Computed values

GaAs/Zn0.25Cd0.75S (substrate: GaAs(110)) / HSE06 + SOC / valence band offset of GaAs with respect to Zn0.25Cd0.75S: 1.408 eV / calculated band gap of GaAs: 1.304 eV / calculated band gap of Zn0.25Cd0.75S: 2.290 eV
KInGa2Br8 [P-3] / r2SCAN+rVV10 / ΔE_f: -1.09 eV atom⁻¹
Mg4V6N12Te [I-43m] / DFT (r2SCAN) / mass density: 3.25 g/cm^3 / formation energy ΔE_cp relative to the most competing phases: 90 meV atom⁻¹ / cohesive energy per atom: 5.10 eV atom⁻¹
BaCu3In3 [Pmmn] / DFT (r2SCAN) / d_NN(Cu–Cu): 2.58 Å / shortest Cu–In distance: 2.72 Å / shortest Ba–Cu distance: 3.16 Å